C$_{10}$H$_{12}$N$_4$O$_5$S (P1) by r²SCAN+rVV10 → bulk elastic modulus 20 GPa
TaBa$_2$Se$_2$S$_2$ (I4/mmm) by r²SCAN+rVV10 → bulk elastic modulus 65 GPa